First-principles data

According to rVV10, C6H3I2NTe3 (space group No. 2) has a unit-cell volume of 588.6 Å³, a number of formula units Z of 2 and a volume per atom of 19.62 Å³. According to OFR2, RhAl6Ge2 (space group No. 189) has a unit-cell volume (Z = 1) of 146.7 Å³ and a volume per atom of 16.30 Å³. At the r2SCAN meta-GGA level, YSiO (space group No. 166) shows a unit-cell volume (hexagonal axes, Z = 6) of 309.8 Å³ and a volume per atom of 17.21 Å³. At the r2SCAN meta-GGA level, Zr4Cu7Al4 (space group No. 121) shows a unit-cell volume of 465.0 Å³ and a number of atoms in the cell of 30. At the AM05 level, Sr2AuAl (space group No. 160) shows a unit-cell volume (hexagonal axes) of 416.6 Å³ and a number of formula units Z of 3. According to MACE-MPA-0 (machine-learned potential), SnCdTe2 (space group No. 166) has a unit-cell volume (hexagonal axes) of 368.6 Å³ and a number of atoms in the cell of 12. At the rev-vdW-DF2 level, DyAgS2 (space group No. 166) shows a unit-cell volume (hexagonal axes, 12 atoms) of 252.2 Å³. According to r2SCAN meta-GGA, Ba2InGa3 (space group No. 8) has a unit-cell volume of 331.1 Å³ and a number of atoms in the cell of 12. At the r2SCAN meta-GGA level, La4CuSi3 (space group Pmm2) shows a unit-cell volume of 208.1 Å³ and a number of atoms in the cell of 8. At the GGA-PBEsol level, BaMgIn3 (space group No. 119) shows a unit-cell volume (Z = 2) of 285.4 Å³. According to GGA-PBEsol, Cu4Cl3Br (space group No. 123) has a unit-cell volume of 127.0 Å³ and a number of formula units Z of 1. At the HSE06 hybrid DFT level, BaSrIn2O6 (space group No. 225) shows a unit-cell volume (40 atoms) of 577.2 Å³.